Q: What does DFT-r2SCAN give for NPdTi6 [P-1]?
A: The C45 is 1.2 GPa, the C46 is 3.1 GPa and the C56 is 15.8 GPa.

Q: What does DFT-r2SCAN give for the (010) surface of Ta7Mo [C2/m] (ending in Ta7Mo over Ta7Mo)?
A: The surface formation energy is 2.64 J/m2.

Q: What does DFT-r2SCAN give for Sc on La's site in amorphous La2O3 (mean over sites) (remark: the same calculation in HSE06 failed its lab check; a learned potential made the glass)?
A: The (+1/0) CTL above the VBM is 0.05 eV and the (0/−1) CTL above the VBM is 3.29 eV.

Task: estimate the DFT-HSE06 result for a neutral Cu-on-Si antisite in CuGaSi2Sr [I-4m2] (vs. pure elements, 25 atoms/cell) (remark: doubtful: it includes the strain energy of another functional's geometry).
Answer: energy of formation -0.12 eV

In the lab, CaO3Sn (Pnma) shows a thermal conductivity of 3.33 W/(m K) (338.6 K, specimen density 5.08 g/cm3, 0.57% water absorption).
Q: What does DFT-PBEsol give for CaO3Sn [Cmcm]?
A: The lowest zone-centre optic mode frequency (negative when imaginary) is 84.97 1/cm, the mean κ_lat (T = 300 K) is 10.76 W/mK and the κl,avg (300 K, no isotope scattering) is 10.94 W/mK.

Task: estimate the r²SCAN+rVV10 result for Sc6SnTe5 [C2/m].
Answer: imaginary part of the dielectric constant due to interband transitions at 0.5 eV 13, imaginary part of the dielectric constant due to interband transitions at 0.75 eV 4.5, imaginary part of the dielectric constant due to interband transitions at 1 eV 3.3, imaginary part of the dielectric constant due to interband transitions at 1.25 eV 4.5, imaginary part of the dielectric constant due to interband transitions at 1.5 eV 6.2 and imaginary part of the dielectric constant due to interband transitions at 2 eV 9.0

Task: estimate the DFT-HSE06 result for P on Al's site in amorphous AlN (mean over sites) (remark: this method missed its lab check in oxides; a learned potential made the glass; only 3 of 6 sites gave a value).
Answer: vertical charge transition level above the VBM, charge -1 to 0 1.16 eV and energy separation from the vertical -1 → 0 level up to the conduction band edge 2.42 eV

Q: What does DFT-r2SCAN give for AlFe3Pt12 [P4/mmm]?
A: The magnetic moment per atom is 0.00 μ_B/atom.

Q: What does DFT-r2SCAN give for Cu2ScSe3 [C2/m]?
A: The ε′(633 nm) is 6.5 and the absorptive part ε2 of the complex permittivity for 633 nm light is 3.6.

Q: What does DFT-r2SCAN give for Ca3Cu4Sb4 [P-3m1]?
A: The volume-normalised absorption cross-section of a small spherical particle in water over 400–700 nm is 14 μm²/μm³ and the volume-normalised absorption cross-section of a small spherical particle in water over 700–1350 nm is 8.4 μm²/μm³.

Task: estimate the PBEsol+SOC result for CN2Ni [Cmcm].
Answer: magnetic moment per atom 0.00 μ_B/atom

Task: estimate the DFT-r2SCAN result for Cu6O8Zn(111) surface [Fm-3m].
Answer: surface formation energy 0.75 J/m2

Task: estimate the r²SCAN+rVV10 result for BrOSc [Pmmn].
Answer: band-gap shift per unit pressure 38.9 meV/GPa, calculated ∂Eg/∂(ln V) -1.11 eV, calculated volume deformation potential of the minimum direct band gap -0.15 eV and inverse volume compressibility 28.7 GPa

Q: What does DFT-HSE06 give for a neutral vacancy on the Pb sublattice (next to 3 S and 3 Te) in CdPb4STe4 [P-1] (30-atom simulation cell)?
A: The calculated widest DOS gap near the Fermi level EF is 1.240 eV and the calculated HOMO-LUMO energy gap ΔEHL is 0.000 eV.

Q: What does DFT-HSE06 give for B2Ba2CaSSe5 [P1]?
A: The ⟨dNN⟩ for Se is 1.946 Å.

Task: estimate the DFT-HSE06 result for a substitutional N impurity at the O site in BaO3Zr [R-3c] (remark: further charges may be stable).
Answer: (+3/+2) CTL above the VBM 1.20 eV, (+3/+2) CTL below the CBM 3.51 eV, (+2/0) CTL above the VBM 1.58 eV, (+2/0) CTL below the CBM 3.12 eV, (0/−1) CTL above the VBM 1.90 eV and (0/−1) CTL below the CBM 2.80 eV